Computed values

When AgCuGa2Se4 (I-4) is calculated with HSE06, the conventional cell volume (16 atoms) is 377.9 Å³.

When PbSnSSe (R3m) is calculated with PBE, the conventional cell volume (hexagonal axes, 12 atoms) is 329.5 Å³.

We ran r²SCAN on YInO2S (P4mm) and found that its conventional cell volume is 88.81 Å³ and its number of atoms in the cell is 5.

We ran PBEsol on Cd4SnTe5 (R-3m) and found that its conventional cell volume (hexagonal axes) is 831.0 Å³, its number of formula units Z is 3 and its volume per atom is 27.70 Å³.

We ran MACE-MPA-0 (machine-learned potential) on WVSi4 (I41/amd) and found that its conventional cell volume is 315.9 Å³, its number of formula units Z is 4 and its volume per atom is 13.16 Å³.

When AuSn11O24 (P2/m) is calculated with r²SCAN, the conventional cell volume (Z = 1) is 435.6 Å³.

When Sr2Mg2ZnAu3Ga4 (Cm) is calculated with r²SCAN, the conventional cell volume (Z = 2) is 509.2 Å³ and the volume per atom is 21.21 Å³.

When LiBO2 (P41212) is calculated with PBE, the conventional cell volume is 119.2 Å³ and the number of atoms in the cell is 16.

When Ti2ZrRuN4 (P-6m2) is calculated with PBEsol, the conventional cell volume is 81.80 Å³ and the number of atoms in the cell is 8.

We ran BEEF-vdW on SnI2 (C2/m) and found that its conventional cell volume is 781.0 Å³ and its number of formula units Z is 6.

We ran r2SCAN+D4 on GaNbCl6 (R-3) and found that its conventional cell volume (hexagonal axes, Z = 3) is 654.5 Å³.

When HfZrN (Cmmm) is calculated with r²SCAN, the conventional cell volume is 189.0 Å³ and the number of formula units Z is 4.

We ran vdW-DF-cx on Y3C (R-3c) and found that its conventional cell volume (hexagonal axes, Z = 6) is 576.4 Å³.

When BeB3P3O13 (P1) is calculated with r²SCAN, the conventional cell volume is 216.4 Å³ and the number of atoms in the cell is 20.

When Lu2FeNi3Al2 (Pn-3m) is calculated with r²SCAN, the conventional cell volume (16 atoms) is 236.3 Å³.

We ran r2SCAN+rVV10 on Tl3B2Cl9 (P-1) and found that its conventional cell volume (Z = 1) is 378.4 Å³.

We ran PBEsol on Ga6Al2P5Sb3 (R3m) and found that its conventional cell volume (hexagonal axes) is 1117 Å³, its number of atoms in the cell is 48 and its volume per atom is 23.27 Å³.

We ran r²SCAN on Ca3Pt2P3 (Cmcm) and found that its conventional cell volume (32 atoms) is 648.6 Å³.

When SnCdHgSe3 (P3m1) is calculated with PET-OMat-S (machine-learned potential), the conventional cell volume (6 atoms) is 198.2 Å³.

When Rh3CoAl4 (P4/mmm) is calculated with MACE-MPA-0 (machine-learned potential), the conventional cell volume (Z = 1) is 104.6 Å³.

We ran r2SCAN-L on Cs2H4AsP (Imm2) and found that its conventional cell volume (16 atoms) is 362.7 Å³ and its volume per atom is 22.67 Å³.

When NbZrSi2O8 (I-4m2) is calculated with SevenNet-l3i5 (machine-learned potential), the conventional cell volume is 265.6 Å³, the number of atoms in the cell is 24 and the volume per atom is 11.07 Å³.

We ran r2SCAN+U on Mg30SnVO32 (P4/mmm) and found that its conventional cell volume (64 atoms) is 615.0 Å³.

When Cu3Ge (P63/mmc) is calculated with SevenNet-0 (machine-learned potential), the conventional cell volume is 102.3 Å³ and the number of formula units Z is 2.

We ran r²SCAN on Ba2BiF (R-3m) and found that its conventional cell volume (hexagonal axes) is 408.2 Å³ and its number of atoms in the cell is 12.

When Sc3NbFe6Al2 (P3m1) is calculated with r²SCAN, the conventional cell volume is 178.1 Å³ and the number of formula units Z is 1.

When V2O3(OH) (Pmc21) is calculated with r2SCAN+U+rVV10, the conventional cell volume (14 atoms) is 134.0 Å³.

We ran r2SCAN+rVV10 on CuHgI3 (C2221) and found that its conventional cell volume (Z = 4) is 687.6 Å³.

When BeWCl5 (C2/m) is calculated with r2SCAN+U+rVV10, the conventional cell volume (Z = 4) is 715.7 Å³.

When ZrTiBSe (P-6m2) is calculated with BEEF-vdW, the conventional cell volume (8 atoms) is 128.5 Å³.

We ran r²SCAN on La5YGe4 (C2/m) and found that its conventional cell volume (Z = 10) is 2864 Å³.

We ran r²SCAN on Cs2KEuF6 (P-1) and found that its conventional cell volume is 215.4 Å³, its number of formula units Z is 1 and its volume per atom is 21.54 Å³.